DFT results

With r²SCAN, we obtain for cubic ScMgAl4 (space group No. 216) an energy above the convex hull of 82 meV per atom, a cohesive energy (E_coh) of 3.59 eV atom⁻¹, a density of states at the Fermi energy of 0.56 per eV per atom, a bare electronic specific heat coefficient γ of 7.86 mJ/(mol K²) and a volumetric mass density of 2.70 g/cc.

Calculations on hexagonal YMgAg (space group No. 189) with r²SCAN yield an energy above the convex hull of 0.0 meV per atom, a cohesive energy (E_coh) of 3.19 eV atom⁻¹, a density of states at the Fermi energy of 0.79 per eV per atom, a bare electronic specific heat coefficient γ of 5.55 mJ/(mol K²) and a volumetric mass density of 5.21 g/cc.

With PBEsol+DMFT, we obtain for cubic CuCoP (space group No. 216) a coefficient of the T-linear term in the electronic heat capacity of 8.499 mJ/(mol K²).

Calculations on monoclinic AgScF4 (space group No. 14) with r²SCAN yield a C_V at 50 K of 40.2 J/(mol K), a C_V at 100 K of 75.6 J/(mol K), a C_V at 200 K of 114.0 J/(mol K), a C_V at 298 K of 130.2 J/(mol K), a C_V at 600 K of 144.0 J/(mol K) and a C_V at 1000 K of 147.6 J/(mol K).

With r²SCAN, we obtain for Pr3Mn4Sn4 (space group Immm) an energy above the convex hull of 0.0 meV per atom, a density of states at the Fermi energy of 0.52 per eV per atom, a bare electronic specific heat coefficient γ of 13.4 mJ/(mol K²), a volumetric mass density of 6.99 g/cc, a total moment (4f moments not included) of 0.00 μB per formula unit and a formation energy with SOC of -0.536 eV atom⁻¹.

Calculations on cubic MgZrPd2 (space group No. 225) with PBEsol+DMFT yield a coefficient of the T-linear term in the electronic heat capacity of 5.740 mJ/(mol K²).

With PET-OMAD-S (machine-learned potential), we obtain for zinc-blende magnesium selenide (MgSe) (space group No. 216) (at 1 GPa) an average linear thermal expansion coefficient at 300 K of 5.386 ×10⁻⁶ K⁻¹, a thermodynamic Grüneisen parameter γ_th at 300 K of 0.544, an isobaric heat capacity at 300 K of 46.08 J/(mol K) and a 298.15 K entropy of 69.14 J/(mol K). As measured, MgSe (rock salt, Fm-3m) at ambient pressure has a heat capacity of 47.98 J/(mol K) (298 K) and a standard entropy of 62.76 J/(mol K) (298 K).

Calculations on SrMg4Pd (space group Pmma) with r2SCAN, harmonic, at constant volume yield a r²SCAN-calculated harmonic lattice heat capacity C_v at 298 K of 141.6 J/(mol K).

With r2SCAN+rVV10, we obtain for Ba2Ca2As2O (space group I4/mmm) a C_V at 50 K of 62.3 J/(mol K), a C_V at 100 K of 116.2 J/(mol K), a C_V at 200 K of 153.3 J/(mol K), a C_V at 298 K of 163.8 J/(mol K), a C_V at 600 K of 171.5 J/(mol K) and a C_V at 1000 K of 173.6 J/(mol K).

With PBEsol+DMFT, we obtain for NbAuAl (space group P63/mmc) a coefficient of the T-linear term in the electronic heat capacity of 6.294 mJ/(mol K²).

With r²SCAN, we obtain for trigonal YMg3Zn8 (space group No. 156) an energy above the convex hull of 16 meV per atom, a cohesive energy (E_coh) of 1.98 eV atom⁻¹, a density of states at the Fermi energy of 0.32 per eV per atom, a bare electronic specific heat coefficient γ of 9.0 mJ/(mol K²) and a volumetric mass density of 5.64 g/cc.

With r2SCAN, harmonic, at constant volume, we obtain for trigonal Zr3C2N (space group No. 164) a r²SCAN-calculated harmonic lattice heat capacity C_v at 298 K of 114.6 J/(mol K).